Computed values

Hg4MgSTe4 [I-4m2] (under an applied pressure of 3 GPa) was studied in hybrid DFT (HSE06), where its computed minimum direct band gap equals 0.659 eV.
Hg4Zn2S3Se3 [P3m1] was studied in CAM-B3LYP, where its computed minimum direct band gap equals 2.903 eV.